Computed values

r²SCAN predicts that YbCs2BrCl3 in Immm has a mean distance from Br to its nearest neighbour of 2.792 Å.